Simulation summary

1. Mn$_4$ZnAgSe$_8$ in F$\bar{4}$3m, No. 216: HSE06 hybrid DFT calculated spin-resolved band gap (one channel) 1.77 eV